First-principles data

With r2SCAN+rVV10 with HSE06 band edges, we obtain for Zn on Mg's site in Mg2ZnTe3 (Cc) (site 4a at 0.0 0.25 0.5, in the growth that favours it most) an energy of defect formation with the Fermi level at the gap centre of 0.05 eV. With r2SCAN with HSE06 band edges, we obtain for the point defect V_W in cation-ordered wurtzite Zn3WN4 (equilibrated with the crystal's decomposition phases) (remark: further charges may be stable) an energy of defect formation with the Fermi level at the gap centre of 7.06 eV. Calculations on the point defect Cl_S in aluminum sulfide Al2S3 (I4_1/amd) (Wyckoff position 16h (0, 0.01, 0.08), at the chemical potential limit most favourable to the defect) with r2SCAN with HSE06 band edges yield an energy of defect formation with the Fermi level at the gap centre of -0.36 eV. With r2SCAN+rVV10 with HSE06 band edges, we obtain for the point defect V_Cl in rubidium cadmium chloride RbCdCl3 (Pnma) (4c site at fractional coordinates (0.33, 0.25, 0.5), growth optimized for forming this defect) an energy of defect formation with the Fermi level at the gap centre of 0.27 eV. With r2SCAN with HSE06 band edges, we obtain for Se on Sb's site in half-Heusler ScPdSb (F-43m) (in the growth that favours it most) (remark: further charges may be stable) an energy of defect formation with the Fermi level at the gap centre of 1.61 eV. Calculations on the point defect Mg_Al in BeAl2SiN4 (I-42m) (at the defect's most favorable μ limit) with r2SCAN with HSE06 band edges (remark: further charges may be stable) yield an energy of defect formation with the Fermi level at the gap centre of 1.75 eV. Calculations on O on Te's site in Bi3SbTe6 (R-3m) (site 6c at 0 0 0.21, in the growth that favours it most) with r2SCAN+rVV10 with HSE06 band edges yield an energy of defect formation with the Fermi level at the gap centre of 1.48 eV. Calculations on the point defect V_Y in barium yttrium tantalum oxide Ba2YTaO6 (I4/m) (at the defect's most favorable μ limit) with r2SCAN with HSE06 band edges (remark: further charges may be stable) yield an energy of defect formation with the Fermi level at the gap centre of 0.38 eV. With r2SCAN with HSE06 band edges, we obtain for the point defect V_Ge in skutterudite Rh2Ge3Se3 (18f position, fractional coordinates 0.01, 0.17, 0.84, synthesis conditions most favouring the defect) (remark: further charges may be stable) an energy of defect formation with the Fermi level at the gap centre of 1.72 eV. With r2SCAN with HSE06 band edges, we obtain for In vacancy in InNbO4 (P2/c) (in the growth that favours it most) (remark: further charges may be stable) an energy of defect formation with the Fermi level at the gap centre of 3.18 eV. Calculations on the point defect V_O in geikielite (MgTiO3) (R-3) (at the defect's most favorable μ limit) with r2SCAN with HSE06 band edges (remark: further charges may be stable) yield an energy of defect formation with the Fermi level at the gap centre of -0.68 eV. Calculations on the point defect Mg_i in copper magnesium oxide Cu2MgO4 (I4_1/a) (equilibrated with the crystal's decomposition phases) with r2SCAN with HSE06 band edges (remark: further charges may be stable) yield an energy of defect formation with the Fermi level at the gap centre of 2.85 eV. Calculations on the point defect S_i in RhSF (P3m1) (at the defect's most favorable μ limit) with r2SCAN+rVV10 with HSE06 band edges (remark: further charges may be stable) yield an energy of defect formation with the Fermi level at the gap centre of 2.55 eV. Calculations on the point defect Li_Cd in ordered Mg0.5Cd0.5Se (P3m1) (at the defect's most favorable μ limit) with r2SCAN+rVV10 with HSE06 band edges yield an energy of defect formation with the Fermi level at the gap centre of 0.30 eV. Calculations on the point defect Fe_Bi in high-temperature monoclinic BiPO4 (at the defect's most favorable μ limit) with r2SCAN with HSE06 band edges yield an energy of defect formation with the Fermi level at the gap centre of 1.55 eV. Calculations on the point defect H_i in strontium tantalum fluoride SrTaF7 (P2_1/m) (at the defect's most favorable μ limit) with r2SCAN with HSE06 band edges yield an energy of defect formation with the Fermi level at the gap centre of 0.35 eV. Calculations on the point defect Ta_i in barium tantalum oxide Ba5Ta4O15 (P-3m1) (at the defect's most favorable μ limit) with r2SCAN with HSE06 band edges (remark: further charges may be stable) yield an energy of defect formation with the Fermi level at the gap centre of -4.91 eV. Calculations on C on Si's site in 10H-SiC (P3m1) (site 1c at 2/3 1/3 0.9, in the growth that favours it most) with r2SCAN with HSE06 band edges yield an energy of defect formation with the Fermi level at the gap centre of 3.35 eV. With r2SCAN with HSE06 band edges, we obtain for the point defect Y_Po in PoO2 (Fm-3m) (at the defect's most favorable μ limit) (remark: further charges may be stable) an energy of defect formation with the Fermi level at the gap centre of 0.28 eV. Calculations on the point defect N_S in LaBiCu2O2S2 (P4mm) (Wyckoff position 1a at (0, 0, 0.51), chemical potentials most favourable to the defect) with r2SCAN with HSE06 band edges yield an energy of defect formation with the Fermi level at the gap centre of 3.22 eV. With r2SCAN with HSE06 band edges, we obtain for the point defect Ag_Na in sodium platinum hydride Na2PtH6 (Fm-3m) (equilibrated with the crystal's decomposition phases) an energy of defect formation with the Fermi level at the gap centre of 1.81 eV. With r2SCAN with HSE06 band edges, we obtain for the point defect O_i in Bi2Si2O7 (C2/m) (at the defect's most favorable μ limit) an energy of defect formation with the Fermi level at the gap centre of 1.32 eV. With r2SCAN with HSE06 band edges, we obtain for Se on Te's site in OsTe2 (Pnnm) (in the growth that favours it most) an energy of defect formation with the Fermi level at the gap centre of 0.31 eV. Calculations on the point defect Al_Zn in barium zinc antimonide Ba2ZnSb2 (Ibam) (at the defect's most favorable μ limit) with r2SCAN+rVV10 with HSE06 band edges yield an energy of defect formation with the Fermi level at the gap centre of 0.14 eV.